Computed values

We ran r2SCAN+rVV10 on hexagonal BN(0001)/trigonal Ge2Sb2Te5(0001) and found that its work per unit area to separate the interface into two free surfaces is 0.291 J m⁻², its d_min (film–substrate) is 3.66 Å and its interface dipole potential is -0.235 eV.

We ran r2SCAN+rVV10 on cubic PbSe(100)/tetragonal Ca4Sb2O(001) and found that its work per unit area to separate the interface into two free surfaces is 0.596 J m⁻², its d_min (film–substrate) is 2.96 Å and its interface dipole potential is 0.232 eV.

When tetragonal Ni3P(110)/antiperovskite Ti3AlN(100) is calculated with r2SCAN+rVV10, the work per unit area to separate the interface into two free surfaces is 3.85 J m⁻², the d_min (film–substrate) is 2.31 Å and the ΔΦ (Ni3P relative to Ti3AlN) is 0.744 eV.

We ran r2SCAN+rVV10 on D03 LaMg3(110)/cubic BeSe(110) (remark: this method failed a lab check: work of separation) and found that its work per unit area to separate the interface into two free surfaces is 0.987 J m⁻².

We ran r2SCAN+rVV10 on cubic HoTl(111)/orthorhombic AlGaN2(010) [wurtzite (10-10)] (remark: this method failed a lab check: work of separation) and found that its work per unit area to separate the interface into two free surfaces is 2.18 J m⁻².

When cubic YP(100)/hexagonal Ru(10-10) is calculated with r2SCAN+rVV10, the work per unit area to separate the interface into two free surfaces is 3.19 J m⁻², the d_min (film–substrate) is 2.43 Å and the ΔΦ (YP relative to Ru) is -0.872 eV.

When cubic Li2Se(111)/orthorhombic Cd2GeAs4(100) is calculated with r2SCAN+rVV10, the work per unit area to separate the interface into two free surfaces is 0.38 J m⁻², the d_min (film–substrate) is 2.51 Å and the interface dipole potential is -1.04 eV.

When tetragonal SrCu2O2(100)/HfO2(010) [Pbca] is calculated with r2SCAN+rVV10, the work per unit area to separate the interface into two free surfaces is 1.65 J m⁻² and the d_min (film–substrate) is 1.85 Å.

We ran r2SCAN+rVV10 on rhombohedral ZnSnF6(01-12)/monoclinic Ta2O5(100) and found that its work per unit area to separate the interface into two free surfaces is 0.87 J m⁻², its d_min (film–substrate) is 2.02 Å and its interface dipole potential is 1.60 eV.

When 413 MAX phase AlTi4N3(0001)/cubic BeSe(110) is calculated with r2SCAN+rVV10 (remark: this method failed a lab check: work of separation), the work per unit area to separate the interface into two free surfaces is 2.25 J m⁻².

We ran r2SCAN+rVV10 on cubic TbHg(110)/δ-Ni2Si(100) and found that its work per unit area to separate the interface into two free surfaces is 3.37 J m⁻², its d_min (film–substrate) is 2.50 Å and its ΔΦ (TbHg relative to Ni2Si) is -0.86 eV.

When hexagonal LaGa2(10-12)/δ-NbN(100) is calculated with r2SCAN+rVV10, the work per unit area to separate the interface into two free surfaces is 1.74 J m⁻², the d_min (film–substrate) is 2.12 Å and the ΔΦ (LaGa2 relative to NbN) is 0.792 eV.

When Fm-3m LiBr(100) on Fd-3m MgSc2S4(100) is calculated with r2SCAN+rVV10, the work per unit area to separate the interface into two free surfaces is 0.176 J m⁻², the d_min (film–substrate) is 2.48 Å and the interface dipole potential is -0.744 eV.

When Pm-3m RuAl(100) on I41/a BaMoO4(001), fit 3 is calculated with r2SCAN+rVV10 (remark: this method failed a lab check: work of separation), the work per unit area to separate the interface into two free surfaces is 1.38 J m⁻².

We ran r2SCAN+rVV10 on zinc-blende BeTe(110)/tetragonal BaTiO3(110), lattice match 3 and found that its work per unit area to separate the interface into two free surfaces is 1.09 J m⁻² and its d_min (film–substrate) is 1.53 Å.

When monoclinic MoO2(010)/hexagonal MoTe2(0001) is calculated with r2SCAN+rVV10 (remark: this method failed a lab check: work of separation), the work per unit area to separate the interface into two free surfaces is 0.286 J m⁻².

We ran r2SCAN+rVV10 on TiAl(101) on top of Sr-ended SrHfO3(010) (remark: this method failed a lab check: a work of adhesion's change between two substrates) and found that its reversible work per unit area to separate the interface into two free surfaces is 1.16 J m⁻², its Wad (capped at 2γ_metal) is 1.16 J m⁻² and its contact angle is 116 deg.

When Fm-3m YP(100) on Fm-3m ThP(100) is calculated with r2SCAN+rVV10, the work per unit area to separate the interface into two free surfaces is 2.23 J m⁻², the d_min (film–substrate) is 2.86 Å and the ΔΦ (YP relative to ThP) is 1.20 eV.

When orthorhombic SrCaGe(001)/hexagonal CdSe(10-10) is calculated with r2SCAN+rVV10, the work per unit area to separate the interface into two free surfaces is 1.13 J m⁻², the d_min (film–substrate) is 2.54 Å and the interface dipole potential is -1.86 eV.

We ran r2SCAN+rVV10 on Tl(0001) on Mo2N(100) (anti-anatase structure) and found that its reversible work per unit area to separate the interface into two free surfaces is 1.69 J m⁻², its Wad (capped at 2γ_metal) is 0.938 J m⁻², its contact angle is 0 deg and its equilibrium interfacial distance d0 is 2.55 Å.

When monoclinic AlGa3N4(010) [wurtzite (11-20)]/cubic SrTe(100) is calculated with r2SCAN+rVV10, the work per unit area to separate the interface into two free surfaces is 0.617 J m⁻², the d_min (film–substrate) is 2.62 Å and the interface dipole potential is 0.575 eV.

We ran r2SCAN+rVV10 on trigonal SrSb2O6(10-12)/rhombohedral MgTiO3(01-12) and found that its work per unit area to separate the interface into two free surfaces is 1.45 J m⁻², its d_min (film–substrate) is 1.92 Å and its interface dipole potential is 0.0144 eV.

We ran r2SCAN+rVV10 on orthorhombic Mg2SiO4(101)/orthorhombic SrHfO3(010) and found that its work per unit area to separate the interface into two free surfaces is 2.36 J m⁻², its d_min (film–substrate) is 2.02 Å and its interface dipole potential is -0.414 eV.

When monoclinic TaTe2(20-1)/rhombohedral La4Ti3O12(01-12) is calculated with r2SCAN+rVV10 (remark: this method failed a lab check: work of separation), the work per unit area to separate the interface into two free surfaces is 0.403 J m⁻².

We ran r2SCAN+rVV10 on tetragonal Ta2Se(001)/hexagonal CdSe(10-10) (remark: this method failed a lab check: work of separation) and found that its work per unit area to separate the interface into two free surfaces is 0.318 J m⁻².

We ran r2SCAN+rVV10 on rhombohedral RbTbS2(0001)/orthorhombic Cs2S3(110) and found that its work per unit area to separate the interface into two free surfaces is 0.423 J m⁻², its d_min (film–substrate) is 3.09 Å and its interface dipole potential is -1.55 eV.

We ran r2SCAN+rVV10 on orthorhombic RuSb2(010)/tetragonal AlInAs2(100) [zincblende (110)] and found that its work per unit area to separate the interface into two free surfaces is 1.40 J m⁻², its d_min (film–substrate) is 2.58 Å and its interface dipole potential is -0.194 eV.

We ran r2SCAN+rVV10 on Ir(001) on top of ZnTiO3(0001) (remark: this method failed a lab check: a work of adhesion's change between two substrates) and found that its reversible work per unit area to separate the interface into two free surfaces is 1.22 J m⁻², its Wad (capped at 2γ_metal) is 1.22 J m⁻² and its contact angle is 131 deg.

When scheelite CaWO4(001)/orthorhombic Sb2S3(100) is calculated with r2SCAN+rVV10, the work per unit area to separate the interface into two free surfaces is 0.263 J m⁻², the d_min (film–substrate) is 2.70 Å and the interface dipole potential is 0.206 eV.

We ran r2SCAN+rVV10 on cubic GaN(110)/trigonal Hf2N2S(0001) and found that its work per unit area to separate the interface into two free surfaces is 1.96 J m⁻², its d_min (film–substrate) is 1.96 Å and its interface dipole potential is -0.35 eV.

When cubic TiC(100)/monoclinic Nb6C5(021), lattice match 2 is calculated with r2SCAN+rVV10, the work per unit area to separate the interface into two free surfaces is 2.61 J m⁻², the d_min (film–substrate) is 1.41 Å and the ΔΦ (TiC relative to Nb6C5) is 0.700 eV.

We ran r2SCAN+rVV10 on SiO2(110) [I-42d]/hexagonal ZnO(10-10) and found that its work per unit area to separate the interface into two free surfaces is 0.78 J m⁻², its d_min (film–substrate) is 1.65 Å and its interface dipole potential is 0.45 eV.